Computed values

Within HSE06 + SOC, valence-band holes in strontium oxyorthosilicate (P4/ncc) is found to have a highest power factor over relaxation time (300 K) of 46 ×10¹⁰ W/(m K² s), a highest power factor over relaxation time (600 K) of 67 ×10¹⁰ W/(m K² s) and a highest power factor over relaxation time (900 K) of 74 ×10¹⁰ W/(m K² s). Electron carriers in C$_{16}$H$_{12}$Ag$_2$N$_8$ (P$\bar{1}$) was studied in r2SCAN + SOC (remark: The electrons are so heavy that they may hop rather than move in bands, which the calculation assumes), where its highest power factor over relaxation time (300 K) equals 2.6 ×10¹⁰ W/(m K² s), its highest power factor over relaxation time (600 K) equals 1.8 ×10¹⁰ W/(m K² s) and its highest power factor over relaxation time (900 K) equals 1.2 ×10¹⁰ W/(m K² s). Electron carriers in dilithium oxide (Pnma) was studied in r2SCAN + SOC, where its highest power factor over relaxation time (300 K) equals 3.7 ×10¹⁰ W/(m K² s), its highest power factor over relaxation time (600 K) equals 10 ×10¹⁰ W/(m K² s) and its highest power factor over relaxation time (900 K) equals 18 ×10¹⁰ W/(m K² s). Valence-band holes in C$_2$H$_8$NNaO$_6$P$_2$ (P$\bar{1}$) was studied in r2SCAN + SOC, where its highest power factor over relaxation time (300 K) equals 6.8 ×10¹⁰ W/(m K² s), its highest power factor over relaxation time (600 K) equals 10 ×10¹⁰ W/(m K² s) and its highest power factor over relaxation time (900 K) equals 10 ×10¹⁰ W/(m K² s). Within HSE06 + SOC, holes in NbSeBr3 (P2/c) is found to have a highest power factor over relaxation time (300 K) of 5.0 ×10¹⁰ W/(m K² s), a highest power factor over relaxation time (600 K) of 7.5 ×10¹⁰ W/(m K² s) and a highest power factor over relaxation time (900 K) of 7.1 ×10¹⁰ W/(m K² s). Electron carriers in m-MgB$_{12}$C$_2$ was studied in r2SCAN + SOC, where its highest power factor over relaxation time (with a coefficient of at least 100 microvolt per K, 300 K) equals 6.9 ×10¹⁰ W/(m K² s). Within HSE06 + SOC, holes in Sr4BiNTe (I4mm) is found to have a highest power factor over relaxation time (with a coefficient of at least 100 microvolt per K, 300 K) of 2.9 ×10¹⁰ W/(m K² s) and a highest power factor over relaxation time (with a coefficient of at least 100 microvolt per K, 600 K) of 12 ×10¹⁰ W/(m K² s). Electrons in CaAl2O(BO3)2 (R-3c) was studied in r2SCAN + SOC, where its highest power factor over relaxation time (300 K) equals 3.1 ×10¹⁰ W/(m K² s), its highest power factor over relaxation time (600 K) equals 8.1 ×10¹⁰ W/(m K² s) and its highest power factor over relaxation time (900 K) equals 14 ×10¹⁰ W/(m K² s). Valence-band holes in Sr$_2$PtTiO$_6$ (I4/m) was studied in r2SCAN + SOC (remark: The undoped crystal's own electrons and holes change the coefficient by 10 μV/K or more up to 10¹⁸ per cm³ at 900 K, and the second set's often at heavier doping and lower temperature too. Those values hang on the gap, and on giving electrons and holes the same relaxation time. r2SCAN usually makes a gap too narrow. HSE06 gives these bands a gap of 2.48 eV), where its highest power factor over relaxation time (300 K) equals 20 ×10¹⁰ W/(m K² s), its highest power factor over relaxation time (600 K) equals 36 ×10¹⁰ W/(m K² s) and its highest power factor over relaxation time (900 K) equals 44 ×10¹⁰ W/(m K² s).